Task: estimate the DFT (r2SCAN) result for In2Cr2O7 [Cc].
Answer: net magnetic moment 4.00 μB/formula unit

Task: estimate the DFT (r2SCAN) result for Sr2MnRh4Ge3 [P-4m2].
Answer: net moment 0.00 μB/formula unit

Q: What does DFT (r2SCAN) give for Tb4N3 [I4/mmm] (remark: 4f moments left out)?
A: The magnetic moment is 0.00 μB/formula unit.

Q: What does DFT (r2SCAN) give for Ti4Nb4W4CoCu3 [P-43m] (remark: another spin order may be lower)?
A: The total magnetic moment per formula unit is 1.54 μB.

Q: What does DFT (PBEsol) give for Pb2VO4 [I4/mmm] (remark: other calculations of this phase find no net moment)?
A: The net magnetic moment is 0.95 μB per formula unit.

Task: estimate the DFT (r2SCAN) result for CeCoC2 [Cc].
Answer: magnetic moment 0.00 μB/formula unit

Task: estimate the HSEsol result for Hg3ZnTe4 [P-43m].
Answer: total magnetic moment per formula unit 0.00 μB

Task: estimate the DFT (PBEsol) result for CoPd [P3m1] (remark: another spin order may be lower).
Answer: net magnetic moment 2.14 μB/formula unit

Task: estimate the DFT (r2SCAN) result for Cs2PdI4Br2 [I4/mmm].
Answer: magnetic moment 0.00 μB/formula unit

Task: estimate the DFT (r2SCAN) result for YFe2Al [P63/mmc].
Answer: total magnetic moment per formula unit 0.00 μB

Q: What does r2SCAN+rVV10 give for CsBaInSe3 [Cmcm]?
A: The total magnetic moment is 0.00 μB/formula unit.

Task: estimate the DFT (r2SCAN) result for Zr2Co3Si5 [Ibam] (remark: the magnetic order is undecided).
Answer: total spin moment 0.00 μB/formula unit

Q: What does DFT (r2SCAN) give for Hf2ZrPd3 [P4/mmm]?
A: The magnetic moment per formula unit is 0.50 μB.

Task: estimate the r2SCAN+rVV10 result for Sr3(BO3)P [P63/mmc].
Answer: total spin moment 0.00 μB/formula unit

Task: estimate the DFT (r2SCAN) result for Li2Si3B2O10 [P3121].
Answer: total magnetic moment 0.00 μB/formula unit

Task: estimate the r2SCAN+rVV10 result for Li4Ca4Sb3As [Pm].
Answer: net magnetic moment 0.00 μB/formula unit

Task: estimate the DFT (PBE) result for Zr2V3Au3 [P63/mcm].
Answer: net moment per formula unit 0.00 μB

Task: estimate the DFT (PBEsol) result for PtPd2Ni [R3m] (remark: doubtful; another spin order may be lower).
Answer: magnetic moment 1.05 μB per formula unit

Task: estimate the DFT (r2SCAN) result for HfNbC2 [I41/amd].
Answer: net moment 0.00 μB/formula unit

Task: estimate the PBEsol+SOC result for RbFeMo2O8 [P-3] (remark: not the ground state).
Answer: net moment 5.00 μB/formula unit

Task: estimate the r2SCAN+U+rVV10 result for SrV2F12 [P21].
Answer: magnetic moment 0.00 μB per formula unit

Task: estimate the HSE06+D3 result for HgZnGe2As4 [I-4].
Answer: net moment 0.00 μB/formula unit

Task: estimate the r2SCAN+rVV10 result for Ag2Te [I4132].
Answer: net magnetic moment 0.00 μB/formula unit

Task: estimate the rMGGAC result for Pb2NiO3F [P4/nmm] (remark: another spin order may be lower).
Answer: total magnetic moment 1.03 μB/formula unit

Task: estimate the DFT (r2SCAN) result for Sc5C2 [P21/m] (remark: the magnetic order is undecided).
Answer: net magnetic moment 0.00 μB/formula unit

Q: What does DFT (r2SCAN) give for SrCa14Eu(O2)16 [Cm] (remark: the magnetic order is undecided)?
A: The net moment per formula unit is 7.00 μB.

Task: estimate the DFT (r2SCAN) result for Mg6IrO8 [Fm-3m] (remark: the magnetic order is undecided).
Answer: total magnetic moment per formula unit 1.00 μB

Task: estimate the DFT (r2SCAN) result for Hf6MnRu5 [Immm].
Answer: total spin moment 0.00 μB per formula unit

Q: What does r2SCAN+rVV10 give for Ga3Al6Sb5As4 [Imm2]?
A: The magnetic moment is 0.00 μB per formula unit.

Task: estimate the DFT (r2SCAN) result for Na3NiCr3S8 [R-3m].
Answer: net magnetic moment per formula unit 0.00 μB

Task: estimate the DFT (r2SCAN) result for LaPdAs [P63/mmc].
Answer: magnetic moment 0.00 μB/formula unit

Task: estimate the DFT (PBEsol) result for manganochromite (MnCr2O4).
Answer: net moment 1.00 μB per formula unit